Calculated properties

We ran r²SCAN+rVV10 on MgBeC (space group P63/mmc) and found that its ρ_calc is 2.65 g/cm³ and its atomisation energy per atom is 4.45 eV atom⁻¹. We ran r2SCAN on Hf20Si12ON3 (space group P-31m, no. 162) (no spin) and found that its ρ_calc is 11.33 g/cm³, its atomisation energy per atom is 6.72 eV atom⁻¹ and its density of states at the Fermi level is 0.249 per eV per atom.